Computed values

Zr$_3$TiO$_6$S$_2$ in Pm by SevenNet-l3i5 (machine-learned potential) => unit cell volume (12 atoms) 177.4 Å³
Ba3LaZr2Ti2N8 in Cm by r2SCAN+rVV10 => unit cell volume (32 atoms) 524.2 Å³, volume per atom 16.38 Å³
VCu$_2$Au$_8$ in C2/m by r2SCAN => unit cell volume (Z = 2) 360.8 Å³, volume per atom 16.40 Å³
manganese(II) metasilicate clinopyroxene by HSE06+D3 (remark: D3 may have made this false) => unit cell volume (Z = 8) 446.0 Å³
chalcopyrite lithium selenogallate by r2SCAN => unit cell volume 373.4 Å³, number of atoms in the cell 16, volume per atom 23.34 Å³
V$_6$Sn$_2$O in Fm$\bar{3}$m by r2SCAN+rVV10 => unit cell volume (36 atoms) 495.1 Å³, volume per atom 13.75 Å³
Sc2AgSn in Fm-3m by LDA => unit cell volume (16 atoms) 315.2 Å³
Si$_2$CGe in Pmc2$_1$ by PBEsol => unit cell volume 120.1 Å³, number of atoms in the cell 8
La$_2$CoFeO$_6$ in R$\bar{3}$ by r2SCAN => unit cell volume (hexagonal axes) 344.4 Å³, number of atoms in the cell 30
Ba$_{12}$Cr$_{10}$O$_{25}$(BO$_3$)$_2$ in P$\bar{6}$ by r2SCAN+U => unit cell volume (Z = 1) 802.5 Å³
Ba2CaSn3O9 in Amm2 by rigid-ion Morse (force field) (remark: doubtful) => unit cell volume 410.2 Å³, number of formula units Z 2
W7Si in Fmmm by MACE-MPA-0 (machine-learned potential) => unit cell volume 501.2 Å³, number of formula units Z 4